Compound; Space group; Functional; Remark; Result
MgGa2S3Te; P1, triclinic; DFT-PBEsol; -; "cell volume (Z = 1) 169.4 Å³; volume per atom 24.20 Å³"
Si2P2O; Cmc21, orthorhombic; PET-MAD-S 1.6 (machine-learned potential); -; "unit-cell volume 371.0 Å³; number of atoms in the cell 20; volume per atom 18.55 Å³"
In4P3Sb; P3m1, trigonal; DFT-r2SCAN; -; "cell volume 223.7 Å³; number of formula units Z 1; volume per atom 27.96 Å³"
Y4P3Se; I4/mmm, tetragonal; DFT-PBEsol; -; volume of the unit cell (Z = 2) 355.6 Å³
δ-tungsten mononitride; P-6m2, hexagonal; PET-MAD-S 1.6 (machine-learned potential); -; "unit cell volume 20.27 Å³; number of atoms in the cell 2"
RbK3Tl2I6; C2, monoclinic; DFT (LDA); -; "unit cell volume 974.2 Å³; number of formula units Z 2"
In4PAs3; Amm2, orthorhombic; PET-OMat-S (machine-learned potential); -; "volume of the unit cell 461.4 Å³; number of formula units Z 2; volume per atom 28.84 Å³"
ordered Zr0.5Ti0.5GeO4; Immm, orthorhombic; DFT-r2SCAN; -; "cell volume V 252.2 Å³; number of atoms in the cell 24"
Mo6IrRh; Pm-3, cubic; DFT-r2SCAN; -; "unit-cell volume (Z = 1) 122.1 Å³; volume per atom 15.26 Å³"
HfSn15O32; Fmmm, orthorhombic; B3LYP; -; "unit cell volume 2379 Å³; number of formula units Z 4"
SrB2O3F2; P321, trigonal; DFT-r2SCAN; -; cell volume (8 atoms) 77.44 Å³
Ca2Ag7Al12; P-6; DFT-r2SCAN; -; "volume of the conventional unit cell 388.5 Å³; number of atoms in the cell 21; volume per atom 18.50 Å³"
SrPtP2; P2/m, monoclinic; optB88-vdW; -; "volume of the unit cell 87.52 Å³; number of formula units Z 1"
Sr4Bi2S; I4/mmm, tetragonal; DFT-PBEsol; -; volume of the unit cell (14 atoms) 513.9 Å³
AgRh3Ni4Pt; Cm, monoclinic; DFT-HSE06; doubtful: the cell isn't fully relaxed; volume of the conventional unit cell (Z = 2) 244.8 Å³
Nb2Sn2S5Se3; Cm, monoclinic; DFT (LDA); -; "unit cell volume 529.7 Å³; number of formula units Z 2"
rutile GeO2; P42/mnm; DFT-HSE06; -; conventional cell volume (Z = 2) 55.62 Å³
PdZr7Ge8O32; C2; DFT-r2SCAN; -; cell volume V (96 atoms) 1006 Å³
ordered Zr0.5Ti1.5B; Cm, monoclinic; DFT-PBEsol; -; "cell volume (12 atoms) 163.5 Å³; volume per atom 13.63 Å³"
orthorhombic ErVO3; -; r2SCAN+U; -; unit cell volume (Z = 4) 219.6 Å³
MoHfP2; P-3m1, trigonal; SevenNet-l3i5 (machine-learned potential); -; "unit cell volume 66.28 Å³; number of atoms in the cell 4; volume per atom 16.57 Å³"
V2CAs MAX phase; -; MS2; -; "unit cell volume 92.96 Å³; number of formula units Z 2"
SnGeSe2; Cm, monoclinic; DFT-r2SCAN; -; "unit cell volume 205.7 Å³; number of formula units Z 2"
Ta3W3Mo2; Immm, orthorhombic; DFT-r2SCAN; -; unit cell volume (Z = 2) 263.8 Å³